Calculated properties

With r²SCAN+rVV10, we obtain for a BiInO3(100)/orthorhombic BaTiO3(010) junction a work of separation of 2.19 J/m², a shortest distance across of 2.08 Å and an interface dipole of 0.11 eV.
With r2SCAN, we obtain for Pd8Ge2P (space group C2/m) a shear modulus of 35.3 GPa, a Young's modulus of 98.9 GPa, a Poisson ratio of 0.40, a density of 10.4 g/cm³, a hydrostatic bulk modulus of 164 GPa and a universal anisotropy index of 1.7.
With r2SCAN, we obtain for VNbTi4Sr5KN12 (space group P4mm) a largest atomic moment of 0.44 μB, a magnetisation of 0.00 T, a size of the spin polarisation at Fermi level of 0.00 % and a lead of parallel spins over the best other order of -50.7 meV per magnetic atom.
With r²SCAN with HSE06 band edges, we obtain for Mo_As in Mg2AsN3 (space group Cmc2_1) a zero phonon line (hole capture at charge 0) of 2.37 eV, a relaxation energy (hole capture at charge 0) of 0.72 eV, a mean phonon energy (hole capture at charge 0) of 83 meV, a lower bound on the Huang Rhys factor (hole capture at charge 0) of 8.6 and an emission peak if radiative (hole capture at charge 0) of 1.65 eV.
With r2SCAN, we obtain for InZr3 (space group I4/mmm) a reflectance (450 nm) of 50 %, a reflectance (550 nm) of 58 %, a reflectance (633 nm) of 54 % and a reflectance (650 nm) of 54 %.
With r2SCAN, we obtain for BeB4C2N2 (space group Pnma) a density of 2.38 g/cm³, an energy above competing phases of 97 meV/atom and a cohesive energy of 6.53 eV/atom.
Calculations on Zr5FeSb2 (space group I4/mcm) with r²SCAN+SOC yield an orbital moments (spins along c, Fe) of 0.042 μB.
Calculations on 4H-SiC(0001) with a Pt2Te3 overlayer with r²SCAN with HSE06 band edges (remark: this method failed its lab check) yield an electron barrier of 0.92 eV and a hole barrier of 2.21 eV.
Calculations on Al2InMgBa (space group Imm2) with r2SCAN yield a states at the Fermi level per eV per atom of its element (Ba 5d) of 0.51, a states at the Fermi level per eV per atom of its element (In 5s) of 0.019, a states at the Fermi level per eV per atom of its element (In 5p) of 0.43 and a states at the Fermi level per eV per atom of its element (Al 3p) of 0.28.
Calculations on Ag3BrI2 (space group Imm2) with LDA yield a hole mass (harmonic mean over directions) of 0.409 m_e, a shear modulus (Hill average) of 4.16 GPa, a Young's modulus (Hill average) of 12.08 GPa, a Poisson's ratio (Hill average) of 0.452 and a longitudinal speed of sound in a polycrystal of 2.836 km/s.
With AFQMC, we obtain for NaHTe (space group P2_1/m) a cohesive energy of 2.440 eV/atom.
With r2SCAN, we obtain for Pd8ZnAl2 (space group C2/m) a field gradient Vzz (Zn) of -2.88 ×10²¹ V/m², a field gradient's asymmetry (Zn) of 0.28, a quadrupole coupling size (Zn) of 8.48 MHz, a highest NQR line (Zn) of 2.51 MHz, a field gradient Vzz (Al) of -1.09 ×10²¹ V/m² and a field gradient's asymmetry (Al) of 0.48.
Calculations on Au2Cs3I (space group P4/mmm) with r2SCAN yield a volume of 42 Å³/atom.
Calculations on BiPd9Hf2 (space group P4/mmm) with r2SCAN yield a volume of 16 Å³/atom.
Calculations on K2Co(C2O4)2·6H2O (space group P2_1/c) with r²SCAN+U+rVV10 yield a net moment of 0.1 μB/atom.
Calculations on PdSrF4 (space group I4/mcm) with r2SCAN yield a bulk over shear modulus of 3.04, a longitudinal sound speed of 4.61 km/s, a transverse sound speed of 2.21 km/s, a mean sound speed of 2.48 km/s, a Debye temperature of 299 K and a minimum lattice thermal conductivity of 0.82 W/(m K).